- Pb2Sn2Se3Te (Amm2): r²SCAN+rVV10 unit-cell volume 458.1 Å³, number of formula units Z 2
- Rh2CoGe (I4/mmm): r2SCAN (remark: doubtful: it relaxed to a cell whose proportions differ from the given one's by over 8%) unit-cell volume (8 atoms) 105.5 Å³
- Sc₂Y₃AlN₆ (P2/m): PBE unit-cell volume 152.3 Å³, number of atoms in the cell 12, volume per atom 12.69 Å³
- Pt2GaSb (P-6m2): r2SCAN unit-cell volume 75.44 Å³, number of formula units Z 1
- KRhNpSe₃ (P2₁/m): r²SCAN+rVV10 unit-cell volume 331.7 Å³, number of formula units Z 2, volume per atom 27.64 Å³
- Sc2In2Ti3N4 (R-3m): r2SCAN unit-cell volume (hexagonal axes) 433.0 Å³, number of atoms in the cell 33, volume per atom 13.12 Å³
- Y3Pt2Au3 (P-62m): PBEsol unit-cell volume 165.5 Å³, number of atoms in the cell 8
- NaTcCl₆ (R3̄): r²SCAN+rVV10 unit-cell volume (hexagonal axes, 24 atoms) 567.4 Å³
- Al4NPAs2 (Pmm2): PBE+D3(BJ) unit-cell volume 159.6 Å³, number of formula units Z 1, volume per atom 19.94 Å³
- Cs2KSc3Te6 (C2/m): PBEsol unit-cell volume (Z = 2) 806.7 Å³, volume per atom 33.61 Å³
- Al6Si4C7N2 (R-3m): r2SCAN unit-cell volume (hexagonal axes, 57 atoms) 616.7 Å³
- In₄NI (P3m1): rev-vdW-DF2 unit-cell volume (Z = 2) 295.6 Å³